Ir₂CsB₂ (space group I4/mmm) by r²SCAN+rVV10 => cell volume 202.9 Å³, number of formula units Z 2
alpha-GeTe by PET-MAD-S 1.6 (machine-learned potential) => unit cell volume (hexagonal axes) 166.9 Å³, number of formula units Z 3
Ti₆NiN₇ (space group R3̄) by DFT-r2SCAN => unit-cell volume (hexagonal axes, Z = 3) 396.5 Å³
Al₃GaP₃N (space group Pmm2) by OFR2 => cell volume 138.0 Å³, number of atoms in the cell 8